[r2SCAN+rVV10] orthorhombic PbO, (100) surface plane, Pb-terminated, with O beneath: work of cleavage = 24.2 meV/Å^2, mean of the two principal surface stresses (tension positive) = 0.0 N/m